DFT results

r²SCAN+rVV10 run on chalcopyrite silver indium selenide in I-42d, no. 122 finished: ΔE_hull = 0.0 meV per atom, cohesive energy = 3.30 eV/atom, density = 5.73 g/cm³ [lab value: cohesive energy 3.122 eV per atom (heat of atomization), density 5.81 g/cm³ (chalcopyrite, X-ray)]
r²SCAN run on ScTiCu4GaAl in P4/mmm finished: NN Cu–Al separation = 2.57 Å, NN Ti–Cu separation = 2.57 Å, NN Cu–Ga separation = 2.67 Å, NN Sc–Cu separation = 2.67 Å